lead vanadium iodide PbVI4 in #12 by r2SCAN+U+rVV10 -> hole mass (at 11° from the normal to the ab plane) 1.4 m_e, hole mass (at 11° from a) 1.7 m_e, hole mass (along b) 2.0 m_e
C10H15ClCuN2O2S in #2 by r2SCAN+rVV10 -> hole mass (at 22° from [011]) 31 m_e, hole mass (at 6° from [01−1]) 39 m_e
IrO6TeZn in #163 by r²SCAN -> hole mass (in the ab plane) 1.9 m_e
C11H16N2O2SiW in #2 by r2SCAN+rVV10 -> hole mass (at 3° from a) 2.9 m_e
C20H12F4N2 in #14 by r2SCAN+rVV10 -> hole mass (along b) 2.5 m_e
K2MgO4Si in #29 by r²SCAN -> hole mass (along c) 8.2 m_e, hole mass (along a) 8.3 m_e, hole mass (along b) 36 m_e
MgNi2O8P2 in #15 by r2SCAN+U -> hole mass (along b) 12 m_e, hole mass (at 5° from a) 16 m_e
BO9Sm3W in #173 by r²SCAN -> hole mass (in the ab plane) 11 m_e, hole mass (along c) 1.8 m_e
C13H14FNO7S in #4 by r2SCAN+rVV10 -> hole mass (at 2° from the normal to the bc plane) 26 m_e
ordered Ga0.5Al0.5Se in #140 by r²SCAN -> hole mass (in the ab plane) 0.33 m_e, hole mass (along c) 1.6 m_e
Li2CuI4 in P-42m by r2SCAN+rVV10 -> hole mass (in the ab plane) 2.2 m_e, hole mass (along c) 5.3 m_e
barium bismuth oxide Ba5Bi3O in #140 by r2SCAN+rVV10 -> hole mass (in the ab plane) 0.69 m_e, hole mass (along c) 18 m_e
Sn3As2S6 in P-3 by r2SCAN+rVV10 -> hole mass (in the ab plane) 0.24 m_e, hole mass (along c) 0.30 m_e
BaAgAsSe3 in C2/m by r2SCAN+rVV10 -> hole mass (along b) 0.86 m_e, hole mass (at 9° from [10−1]) 1.3 m_e, hole mass (at 3° from [101]) 2.3 m_e
lead manganese tin chloride Pb2MnSnCl8 in #10 by r2SCAN+U+rVV10 -> hole mass (along b) 1.0 m_e, hole mass (at 21° from [101]) 1.7 m_e, hole mass (at 23° from [10−1]) 4.5 m_e
AgScCr2O8·2H2O in #2 by r²SCAN -> hole mass (at 11° from [01−1]) 7.5 m_e, hole mass (at 19° from the normal to the ac plane) 15 m_e, hole mass (at 18° from [1−1−1]) 20 m_e
Y2O3 in Pbca by r²SCAN -> hole mass (along c) 3.2 m_e, hole mass (along a) 4.4 m_e, hole mass (along b) 4.7 m_e
CsV2SbO8 in P-3 by r²SCAN -> hole mass (in the ab plane) 7.8 m_e, hole mass (along c) 6.1 m_e
TlAg3S2 in Pbcn by r²SCAN -> hole mass (along a) 0.55 m_e, hole mass (along c) 1.2 m_e, hole mass (along b) 1.4 m_e
AlAt4Cu in #82 by r2SCAN+rVV10 -> hole mass (in the ab plane) 1.5 m_e, hole mass (along c) 1.4 m_e
ytterbium bismuth chloride YbBiCl6 in #5 by r2SCAN+rVV10 -> hole mass (at 10° from a) 3.5 m_e, hole mass (at 10° from the normal to the ab plane) 4.3 m_e, hole mass (along b) 6.2 m_e
Ba3OTe2 in #62 by r2SCAN+rVV10 -> hole mass (along b) 0.39 m_e, hole mass (along a) 2.6 m_e, hole mass (along c) 2.8 m_e
Ba3SnP3 in P21/c by r2SCAN+rVV10 -> hole mass (at 2° from the normal to the bc plane) 0.32 m_e, hole mass (along b) 0.61 m_e, hole mass (at 2° from c) 2.3 m_e
C14H14IN3 in #2 by r2SCAN+rVV10 -> hole mass (along a) 4.4 m_e, hole mass (at 17° from the normal to the ab plane) 26 m_e
CsSnSe3 in P-1 by r2SCAN+rVV10 -> hole mass (at 34° from the normal to the ab plane) 1.0 m_e, hole mass (at 31° from b) 2.5 m_e, hole mass (at 19° from a) 4.1 m_e
calcium tin sulfide Ca3Sn2S7 in #55 by r²SCAN -> hole mass (along a) 0.38 m_e, hole mass (along c) 5.1 m_e, hole mass (along b) 12 m_e
cesium palladium fluoride Cs2PdF5 in #123 by r²SCAN -> hole mass (along c) 0.18 m_e
AsMgPSr2 in #36 by r2SCAN+rVV10 -> hole mass (along a) 0.90 m_e, hole mass (along b) 1.1 m_e, hole mass (along c) 1.3 m_e
barium lanthanum nickel selenide BaLaNiSe3 in #63 by r2SCAN+rVV10 -> hole mass (along a) 0.99 m_e, hole mass (along c) 2.0 m_e, hole mass (along b) 6.0 m_e
C21H34O4SSi in #1 by r2SCAN+rVV10 -> hole mass (at 10° from the normal to the ac plane) 2.8 m_e, hole mass (at 11° from a) 16 m_e
rubidium palladium oxide Rb6Pd2O5 in #8 by r²SCAN -> hole mass (at 5° from [101]) 5.9 m_e
PZT 80/20 (Pb5Zr4TiO15) in #8 by r²SCAN -> hole mass (at 9° from the normal to the ab plane) 0.64 m_e, hole mass (at 9° from a) 1.4 m_e, hole mass (along b) 1.5 m_e